Calculated properties

tetragonal Cu2PdS4Sn (I-42m, tetragonal) was studied in r²SCAN, where its ΔE_hull equals 120 meV atom⁻¹, its cohesion energy equals 3.70 eV atom⁻¹, its N(EF) equals 0.70 per eV per atom, its unrenormalized Sommerfeld coefficient γ0 equals 13.28 mJ/(mol K²), its density equals 5.03 g/cm³ and its formation energy per atom including spin-orbit coupling equals -0.330 eV atom⁻¹. Within r²SCAN, WNi4Pt4 (I4/mmm) is found to have a ΔE_hull of 97 meV atom⁻¹, a cohesion energy of 5.57 eV atom⁻¹, a N(EF) of 1.00 per eV per atom, an unrenormalized Sommerfeld coefficient γ0 of 21.33 mJ/(mol K²), a density of 16.52 g/cm³ and a formation energy per atom including spin-orbit coupling of -0.086 eV atom⁻¹. Within r²SCAN, cubic Ni4PtW (F-43m, cubic) is found to have a ΔE_hull of 22 meV atom⁻¹, a cohesion energy of 5.49 eV atom⁻¹, a N(EF) of 0.72 per eV per atom, an unrenormalized Sommerfeld coefficient γ0 of 10.14 mJ/(mol K²), a density of 14.38 g/cm³ and a formation energy per atom including spin-orbit coupling of -0.100 eV atom⁻¹. orthorhombic Mn3Ni5 (Cmmm, orthorhombic) was studied in r²SCAN, where its ΔE_hull equals 29 meV atom⁻¹, its cohesion energy equals 4.34 eV atom⁻¹, its N(EF) equals 0.62 per eV per atom, its unrenormalized Sommerfeld coefficient γ0 equals 11.68 mJ/(mol K²) and its density equals 8.28 g/cm³. Within r²SCAN, CuAg5Au2 (Pbam) is found to have a ΔE_hull of 38 meV atom⁻¹, a cohesion energy of 3.15 eV atom⁻¹, a N(EF) of 0.27 per eV per atom, an unrenormalized Sommerfeld coefficient γ0 of 5.04 mJ/(mol K²), a density of 12.43 g/cm³ and a formation energy per atom including spin-orbit coupling of -0.020 eV atom⁻¹. Within r²SCAN, tetragonal CuRhZn2 (P4/mmm, tetragonal) is found to have a ΔE_hull of 0.0 meV atom⁻¹, a cohesion energy of 3.43 eV atom⁻¹, a N(EF) of 0.20 per eV per atom, an unrenormalized Sommerfeld coefficient γ0 of 1.84 mJ/(mol K²) and a density of 9.58 g/cm³. Within r²SCAN, Pd2AgSb (Fm-3m) is found to have a ΔE_hull of 43 meV atom⁻¹, a cohesion energy of 3.70 eV atom⁻¹, a N(EF) of 0.48 per eV per atom, an unrenormalized Sommerfeld coefficient γ0 of 4.52 mJ/(mol K²), a density of 10.72 g/cm³ and a formation energy per atom including spin-orbit coupling of -0.283 eV atom⁻¹. Ce4CuOS6 (P63mc) was studied in r²SCAN, where its ΔE_hull equals 0.0 meV atom⁻¹, its cohesion energy equals 5.67 eV atom⁻¹, its N(EF) equals 0.96 per eV per atom, its unrenormalized Sommerfeld coefficient γ0 equals 27.2 mJ/(mol K²) and its density equals 5.43 g/cm³.